Simulation summary

- In3 Rh1 (P4_2/mnm): DFT-r2SCAN temperature derivative of thermal pressure in the a direction at room temperature 2.8 MPa/K, compressive thermal stress along b per unit temperature rise in a fixed cell at room temperature 2.8 MPa/K, c-axis thermal pressure coefficient at room temperature 2.1 MPa/K
- BxMn1−xN (x = 0.967) (P6_3/mmc), configurationally random alloy: r²SCAN+rVV10 (remark: The cell didn't keep the structure that is given, since its atoms moved up to 1.1 Å from their sites, so its values are those of a distorted form) mean absolute spin magnetic moment within Mn atomic spheres 2.94 μ_B